DFT results

We ran BLYP on S8Sn3Zr (R-3m, No. 166) and found that its conventional cell volume (hexagonal axes) is 967.9 Å³ and its number of atoms in the cell is 36.
We ran PBE+U on AuCd11Gd2 (Pmc2_1, No. 26) and found that its volume of the conventional unit cell (28 atoms) is 655.2 Å³.
We ran r2SCAN+rVV10 on GaLiS3Si3Zn (P2/m, No. 10) and found that its unit cell volume (Z = 8) is 1429 Å³.
We ran N12 on OPb2S (Pmma, No. 51) and found that its cell volume (Z = 2) is 170.4 Å³.
When Ga2Si3O9 (P63/mcm) is calculated with r2SCAN, the volume of the unit cell is 307.2 Å³ and the number of atoms in the cell is 28.
When Ba2CrMoO6 (I4/mmm) is calculated with r2SCAN+U, the conventional cell volume is 257.8 Å³, the number of formula units Z is 2 and the volume per atom is 12.89 Å³.
We ran rVV10 on GeS2Sn (P4/mmm, No. 123) and found that its conventional cell volume is 93.59 Å³ and its number of formula units Z is 1.
When Cs2H4Mg (I4/mmm, No. 139) is calculated with r2SCAN+rVV10, the volume of the conventional unit cell (Z = 2) is 264.2 Å³.
We ran PBE on MoN2Nb (P-6m2, No. 187) and found that its unit cell volume is 42.24 Å³ and its number of formula units Z is 1.
We ran r2SCAN on CaPt3Si2 (C2/m, No. 12) and found that its cell volume V (24 atoms) is 417.4 Å³ and its volume per atom is 17.39 Å³.
We ran PBEsol on Ca2N2Rh2SiSn (P2_1/m, No. 11) and found that its unit cell volume (16 atoms) is 274.7 Å³.
We ran PBEsol on Ag2GaS3 (Cc, No. 9) and found that its unit cell volume is 510.6 Å³ and its number of atoms in the cell is 24.
When BPt2 (P6_3/mmc, No. 194) is calculated with LDA, the unit-cell volume (6 atoms) is 74.35 Å³.
We ran r2SCAN+U on AsCoLaO6 (C2, No. 5) and found that its unit cell volume is 216.7 Å³, its number of formula units Z is 2 and its volume per atom is 12.04 Å³.
We ran r2SCAN on bcc Mo and found that its cell volume V is 31.43 Å³ and its number of atoms in the cell is 2.
We ran r2SCAN on AlIn4P3Sb2 (I-4m2, No. 119) and found that its volume of the conventional unit cell is 563.9 Å³ and its number of formula units Z is 2.